| Crystal | Space group | Functional | Remark | Result |
|---|---|---|---|---|
| TaIr₅BeP | P4/mmm | r²SCAN | - | cell volume 106.0 Å³; number of formula units Z 1; volume per atom 13.25 Å³ |
| Cd₂HgS₃ | Cmc2₁ | PET-OMAD-S (machine-learned potential) | - | volume of the unit cell (24 atoms) 598.2 Å³ |
| CuInSn2O6 | Amm2 | SevenNet-0 (machine-learned potential) | - | unit cell volume 274.6 Å³; number of formula units Z 2; volume per atom 13.73 Å³ |
| Pb₄Sn₂Sb₂O₁₃ | Imm2 | optB88-vdW | - | cell volume (Z = 2) 634.8 Å³ |
| MgAu₄S₆ | R3̄m | PET-MAD-S 1.6 (machine-learned potential) | - | conventional cell volume (hexagonal axes) 865.9 Å³; number of formula units Z 3 |
| alpha-anhydrous magnesium chloride | - | r²SCAN | - | unit cell volume (hexagonal axes, 9 atoms) 209.8 Å³ |
| HfTa₂VC₂ | Pm | PBEsol | - | unit-cell volume (Z = 1) 80.48 Å³ |
| rocksalt caesium chloride | - | PET-MAD-S 1.6 (machine-learned potential) | - | unit-cell volume 341.2 Å³; number of atoms in the cell 8; volume per atom 42.65 Å³ |
| Si3C2Ge | P3m1 | rev-vdW-DF2 | - | cell volume V 167.8 Å³; number of formula units Z 2; volume per atom 13.99 Å³ |
| V₅Sn | Cmmm | PBEsol | - | cell volume V 169.6 Å³; number of formula units Z 2 |
| cubic barium metastannate | Pm3̄m | PBEsol | - | volume of the unit cell (5 atoms) 70.71 Å³ |
| Sr₂ZrHfO₆ | I4/m | PBE | - | cell volume 281.1 Å³; number of atoms in the cell 20 |
| Mg3ZnSe4 | Cmmm | SevenNet-0 (machine-learned potential) | - | volume of the unit cell 330.0 Å³; number of formula units Z 2 |
| Sc3CoPt2 | P4/mmm | HSE06 | doubtful | cell volume V 103.8 Å³; number of formula units Z 1 |
| MgAl₂B₆ | P6/mmm | r²SCAN | - | unit-cell volume 78.21 Å³; number of formula units Z 1; volume per atom 8.690 Å³ |
| SrBiNbO₅ | P1̄ | r²SCAN | - | conventional cell volume (Z = 4) 450.2 Å³ |
| TiPd2SiGe | I4mm | PBEsol | - | unit cell volume (10 atoms) 155.4 Å³; volume per atom 15.54 Å³ |
| CaZn2 | Imma | PBE+D3 | - | unit cell volume (Z = 4) 245.7 Å³ |
| marcasite-type OsAs₂ | - | r²SCAN | - | volume of the conventional unit cell 102.4 Å³; number of atoms in the cell 6 |
| SnZnSe₂ | P6₃mc | sX-LDA | - | cell volume 217.8 Å³; number of atoms in the cell 8 |
| Pt4CoNi | P4/nmm | HSE06 | - | volume of the conventional unit cell 171.2 Å³; number of formula units Z 2 |
| PdSn₄ | Ccce | LDA | - | volume of the conventional unit cell 460.0 Å³; number of formula units Z 4 |
| Hg₃CdTe₄ | Pc | PBEsol | - | unit-cell volume 552.5 Å³; number of formula units Z 2; volume per atom 34.53 Å³ |
| Ti3NbC3N | Pm-3m | r²SCAN | - | unit cell volume 82.32 Å³; number of formula units Z 1; volume per atom 10.29 Å³ |